Computed values

| Formula | Space group | Method | Hole Fröhlich coupling constant | Fröhlich α for electrons |
|---|---|---|---|---|
| orthorhombic BeSiN2 | - | r2SCAN | 1.8 | 0.85 |
| theta-Al2O3 | - | r2SCAN | 4.8 | 1.6 |
| epsilon-InSe | P-6m2 | r2SCAN | 0.57 | 0.28 |
| Mg2SnSiP4 | I-4 | r2SCAN | 0.47 | 0.36 |
| Ba3SbP | P21/c | r2SCAN | 3.3 | 1.7 |
| ScGaO3 | C2/c | r2SCAN | 3.9 | 1.7 |
| ottemannite Sn2S3 | - | r2SCAN | 1.4 | 1.4 |
| PbSbO2I | Cmcm | r2SCAN | 3.0 | 1.7 |